compound, symmetry, method, result
Zr3TiN, Pm-3m, DFT (PBEsol), unit cell volume 88.18 Å³; number of formula units Z 1
beta-yttrium(III) fluoride, -, BLYP, unit cell volume (Z = 4) 214.7 Å³; volume per atom 13.42 Å³